First-principles data

1. RbCr2OSe2 (P4/mmm): r²SCAN+rVV10 conventional cell volume (Z = 1) 119.7 Å³
2. HfCo2Ni2In3 (P-4m2): r2SCAN conventional cell volume 123.0 Å³, number of atoms in the cell 8